Simulation summary

Within r2SCAN+U+rVV10, SrMn2Cl6 (P-31m) is found to have a ΔE to next VB (same spin) of 0.15 eV.

In2MoSbO8 (No. 65) was studied in r2SCAN+U, where its ΔE to next VB (same spin) equals 0.18 eV.

Within r2SCAN+rVV10, Cs3KNp2Te6 (No. 12) is found to have a ΔE to next VB (same spin) of 0.05 eV.

Within DFT (r2SCAN), Na2Ca3NpS6 (No. 12) is found to have a ΔE to next VB (same spin) of 0.01 eV.

CaHfIrO6 (No. 163) was studied in DFT (r2SCAN), where its ΔE to next VB (same spin) equals 0.00 eV.

MgRh2IrO6 (No. 146) was studied in DFT (r2SCAN), where its ΔE to next VB (same spin) equals 0.00 eV.

Within r2SCAN+rVV10, Rb2NaNpS4 (No. 10) is found to have a ΔE to next VB (same spin) of 0.32 eV.

CeRhAs (No. 62) was studied in DFT (r2SCAN), where its ΔE to next VB (same spin) equals 0.00 eV.

Within r2SCAN+rVV10, KGdMgS3 (No. 11) is found to have a ΔE to next VB (same spin) of 0.00 eV.

Within DFT (r2SCAN), Na4OsN3 (No. 9) is found to have a ΔE to next VB (same spin) of 1.85 eV.

Within r2SCAN+rVV10, TlUH2Br8 (No. 2) is found to have a ΔE to next VB (same spin) of 0.34 eV and a magnitude of the VBM offset between spin channels of 0.32 eV.

KMoTeO6 (No. 163) was studied in DFT (r2SCAN), where its ΔE to next VB (same spin) equals 0.00 eV.

Within DFT (r2SCAN), CeGaSe2 (No. 11) is found to have a ΔE to next VB (same spin) of 0.00 eV.

Within r2SCAN+rVV10, Sc7CBr12 (No. 146) is found to have a ΔE to next VB (same spin) of 0.00 eV.

C8H6Br2CuN2 (No. 12) was studied in r2SCAN+rVV10, where its ΔE to next VB (same spin) equals 0.00 eV.

Within r2SCAN+U, MnInCrO4 (No. 74) is found to have a ΔE to next VB (same spin) of 0.04 eV.

Within DFT (r2SCAN), Sr2Ag2IrO6 (No. 12) is found to have a ΔE to next VB (same spin) of 0.28 eV.

CsLiNpBr6 (No. 163) was studied in r2SCAN+rVV10, where its ΔE to next VB (same spin) equals 0.00 eV.

Cs3NbF6 (No. 2) was studied in DFT (r2SCAN), where its ΔE to next VB (same spin) equals 0.00 eV.

Within DFT (r2SCAN), Bi2(O2)F6 (No. 14) is found to have a ΔE to next VB (same spin) of 0.00 eV.

AgPd3Cl8 (No. 12) was studied in r2SCAN+rVV10, where its ΔE to next VB (same spin) equals 0.11 eV.

Within r2SCAN+U, Mn2Si2O7 (C2/m) is found to have a ΔE to next VB (same spin) of 0.11 eV.

NaNpF5 (No. 15) was studied in DFT (r2SCAN), where its ΔE to next VB (same spin) equals 0.00 eV.

Within r2SCAN+U+rVV10, Cs4Bi2MnCl12 (No. 166) is found to have a ΔE to next VB (same spin) of 0.15 eV.